Computed values

Q: What does r²SCAN give for 4H-SiC(000-1) covered by Tb?
A: The specific interface energy γi is 0.73 J m-2.

Task: estimate the r²SCAN result for Mg2Pd3Sb (space group P-3m1, no. 164).
Answer: V/N 16.6 A^3/atom

Task: estimate the r²SCAN result for Bi3Al5S12 (space group Ia-3d, no. 230).
Answer: E_form -0.91 eV per atom

Q: What does r²SCAN give for LuSF (space group R-3m)?
A: The theoretical bandgap is 2.72 eV.